Calculated properties

* tetragonal BaTiO3(100)/tetragonal LaOF(001), coincidence cell 4: r2SCAN+rVV10 work of separation 1.35 J/m², shortest distance across 1.99 Å, interface dipole -0.0242 eV